{"compound": "CuZn(110)–Ga-terminated Ti2GaC(0001) interface", "method": "r2SCAN+rVV10", "work of separation W_sep [J m-2]": 2.65, "effective work of adhesion min(W_sep, 2γ_metal) [J m-2]": 2.65, "equilibrium contact angle [degrees]": 50.3, "separation between the metal and substrate slabs [Å]": 2.07}
{"compound": "Si(100)/La2O2Se(01-11)", "method": "r2SCAN+rVV10", "work of separation W_sep [J m-2]": 1.14, "shortest distance across the interface [Å]": 1.70, "interface dipole [eV]": 2.04}
{"compound": "Fe3Si(110)/LaTaO4(100)", "method": "r2SCAN+rVV10", "remark": "this method failed a lab check: work of separation", "work of separation W_sep [J m-2]": 1.36}
{"compound": "Au(100)/Sr3P4(010)", "method": "r2SCAN+rVV10", "remark": "this method failed a lab check: work of separation", "work of separation W_sep [J m-2]": 1.29}
{"compound": "Pm-3m KHgF3(110) on F-43m ZnSe(110)", "method": "r2SCAN+rVV10", "work of separation W_sep [J m-2]": 0.94, "shortest distance across the interface [Å]": 1.91, "interface dipole [eV]": -0.94}
{"compound": "BiNbO4(010)/AgGaTe2(101)", "method": "r2SCAN+rVV10", "work of separation W_sep [J m-2]": 0.367, "shortest distance across the interface [Å]": 2.27, "interface dipole [eV]": -1.15}
{"compound": "KPrS2(0001)/hexagonal MoTe2(0001), coincidence cell 2", "method": "r2SCAN+rVV10", "work of separation W_sep [J m-2]": 0.214, "shortest distance across the interface [Å]": 3.45, "interface dipole [eV]": -1.90}
{"compound": "Sn(100)/Be(10-11), coincidence cell 4", "method": "r2SCAN+rVV10", "work of separation W_sep [J m-2]": 1.43, "shortest distance across the interface [Å]": 2.55, "work function of the film minus that of the substrate [eV]": -1.01}
{"compound": "cubic La(100)/ScSe(100)", "method": "r2SCAN+rVV10", "work of separation W_sep [J m-2]": 1.35, "shortest distance across the interface [Å]": 2.97, "work function of the film minus that of the substrate [eV]": -0.30}
{"compound": "MoSi2(001)/TiAl3(001)", "method": "r2SCAN+rVV10", "work of separation W_sep [J m-2]": 3.63, "shortest distance across the interface [Å]": 2.37, "work function of the film minus that of the substrate [eV]": 0.28}
{"compound": "Ti2AlN(0001)/CsAu(110)", "method": "r2SCAN+rVV10", "remark": "this method failed a lab check: work of separation", "work of separation W_sep [J m-2]": 1.55}
{"compound": "TaSi2(10-11)/WC(10-10)", "method": "r2SCAN+rVV10", "work of separation W_sep [J m-2]": 4.09, "shortest distance across the interface [Å]": 1.89, "work function of the film minus that of the substrate [eV]": -0.841}